With r²SCAN, we obtain for Sm5Ge3C (P63/mcm) an interband ε2 (3 eV) of 10 and an interband ε2 (5 eV) of 11.
With r²SCAN+rVV10, we obtain for the RuSb₂ (110)/AlInP₂ (112) [zincblende (110)] interface a work of separation of 1.02 J/m², a shortest distance across of 2.50 Å and an interface dipole of -0.485 eV.
With r²SCAN, we obtain for monoclinic Cu₂ZnSiTeSe₃ (Cm) a mean electron effective mass of 0.14 m_e.
Calculations on monoclinic ordered Cs₀.₅Li₀.₅ZnBr₃ (C2/c) with r²SCAN+rVV10 yield a mean Bader charge (Cs) of 0.87 e, a mean Bader charge (Li) of 0.90 e, a mean Bader charge (Zn) of 1.03 e and a mean Bader charge (Br) of -0.64 e.
Calculations on ScLaPt2Al2 (P-3m1) (at 8 GPa) with r²SCAN+SOC yield a density of states within about 0.2 eV of the Fermi level of 0.550 states/eV per atom.
Calculations on monoclinic RbFe₃(CO₃)₄ (C2) with r²SCAN+U yield an electron mass (along b) of 14 m_e, an electron mass (at 16° from a) of 18 m_e and an electron mass (at 16° from the normal to the ab plane) of 42 m_e.
With HSE06, we obtain for α-osmium tetraphosphide (P2₁/c) an electronic permittivity of 13.4, a refractive index of 3.66, a birefringence of 0.112, a reflectance below the gap of 0.326 and an electronic polarisability of 14.9 Å³ per formula unit.
With PET-OMat-S+D3(BJ) (machine-learned potential), we obtain for a 2D slab of orthorhombic silicon diarsenide (number of layers: 3) a cleavage energy of 0.41 J/m2.
Calculations on monoclinic Co₇Ge₃ (C2/m) with r²SCAN yield a log moment slope with log volume of 0.83 and a hydrostatic bulk modulus of 190 GPa.
With r²SCAN, we obtain for the (110) face of tetragonal Ti₂RuNi₂Al₅ (P4/mmm) (slab thickness = 4.1 Å) a work function of 4.40 eV.
Calculations on substitutional N on the S site in cubic Ag₃NbS₄ (P4̄3m) (Δμ at the growth limit of lowest defect ΔHf) with r²SCAN+rVV10 with HSE06 band edges (remark: further charges may be stable) yield a formation energy with Fermi level in mid gap of 3.07 eV.
With r²SCAN, we obtain for tetragonal RbK₂PtO₄ (I4̄m2) a volume of 18.4 Å³/atom.